Computed values

Ba8Nb7O24 (space group P-3m1), (0001) surface / DFT-r2SCAN (remark: on (0001), C next to Ba and Nb, H to O) / barrier to splitting gaseous CH4 in r2SCAN 2.671 eV / barrier to splitting adsorbed CH4 in r2SCAN 2.81 eV / transition-state energy for splitting CH4 in r2SCAN 2.67 eV